{"formula": "InGa2Al4PAs6", "sg": "No. 8", "xc": "MACE-MPA-0 (machine-learned potential)", "conventional cell volume [Å³]": 667.8, "number of atoms in the cell": 28}
{"formula": "Cu2Zn3", "sg": "No. 166", "xc": "vdW-DF-C09", "cell volume (hexagonal axes, Z = 3) [Å³]": 186.5, "volume per atom [Å³]": 12.43}
{"formula": "β-SrCN2", "sg": "No. 166", "xc": "HSE06", "cell volume V (hexagonal axes, 12 atoms) [Å³]": 207.0}
{"formula": "Pt2Si", "sg": "I4/mmm", "xc": "optB86b-vdW", "cell volume [Å³]": 93.77, "number of formula units Z": 2}
{"formula": "Cu2Cl3", "sg": "R-3c", "xc": "SevenNet-l3i5 (machine-learned potential)", "volume of the unit cell (hexagonal axes, Z = 6) [Å³]": 563.1}
{"formula": "NaCdP", "sg": "No. 186", "xc": "r2SCAN", "unit cell volume (6 atoms) [Å³]": 152.0}
{"formula": "Rh2GeAs", "sg": "No. 26", "xc": "r²SCAN+rVV10", "volume of the unit cell [Å³]": 121.4, "number of formula units Z": 2}
{"formula": "BAlP2", "sg": "No. 115", "xc": "MACE-MPA-0 (machine-learned potential)", "conventional cell volume [Å³]": 63.06, "number of formula units Z": 1, "volume per atom [Å³]": 15.77}
{"formula": "MgGe2", "sg": "No. 191", "xc": "PBEsol", "unit-cell volume [Å³]": 56.35, "number of atoms in the cell": 3}
{"formula": "Ca(SCN)2", "sg": "No. 113", "xc": "r2SCAN", "volume of the unit cell (Z = 2) [Å³]": 254.1}
{"formula": "face-centered cubic Mo", "xc": "PBEsol+SOC", "unit cell volume (4 atoms) [Å³]": 62.39}
{"formula": "GdB2", "sg": "No. 12", "xc": "r2SCAN", "cell volume V (12 atoms) [Å³]": 155.9}
{"formula": "TaWMoC2", "sg": "No. 160", "xc": "PET-MAD-S 1.6 (machine-learned potential)", "volume of the conventional unit cell (hexagonal axes, Z = 3) [Å³]": 180.2}
{"formula": "Cs2KY4CuTa8O28", "sg": "No. 5", "xc": "HSE06", "unit cell volume (88 atoms) [Å³]": 1285, "volume per atom [Å³]": 14.60}
{"formula": "Cs2AgBiCl6 double perovskite", "sg": "Fm-3m", "xc": "PET-OMat-S+D3(BJ) (machine-learned potential)", "unit-cell volume [Å³]": 1258, "number of atoms in the cell": 40}
{"formula": "Ti6CoNi", "sg": "No. 187", "xc": "MACE-MPA-0 (machine-learned potential)", "cell volume V [Å³]": 123.8, "number of atoms in the cell": 8}
{"formula": "CsPO2", "sg": "P3121", "xc": "PBEsol", "unit cell volume (12 atoms) [Å³]": 266.7}
{"formula": "rock-salt BaSe", "xc": "PBE+D3(BJ)", "volume of the conventional unit cell [Å³]": 286.6, "number of atoms in the cell": 8}
{"formula": "Ge5Te6", "sg": "No. 12", "xc": "r²SCAN+D4", "volume of the unit cell (22 atoms) [Å³]": 594.0, "volume per atom [Å³]": 27.00}
{"formula": "Ru2C", "sg": "No. 58", "xc": "OFR2", "unit cell volume [Å³]": 67.74, "number of atoms in the cell": 6, "volume per atom [Å³]": 11.29}
{"formula": "TaNbS4", "sg": "No. 164", "xc": "PBE+D3(BJ)", "unit cell volume [Å³]": 220.8, "number of formula units Z": 2}
{"formula": "Pt3TeSe5", "sg": "R3", "xc": "r²SCAN+D3(BJ)", "unit cell volume (hexagonal axes) [Å³]": 581.8, "number of formula units Z": 3, "volume per atom [Å³]": 21.55}
{"formula": "Ba3TiO5", "sg": "No. 140", "xc": "SevenNet-0 (machine-learned potential)", "cell volume V (36 atoms) [Å³]": 661.1}
{"formula": "HfZr3Zn2In2", "sg": "I4mm", "xc": "PBEsol", "volume of the unit cell (16 atoms) [Å³]": 309.8, "volume per atom [Å³]": 19.36}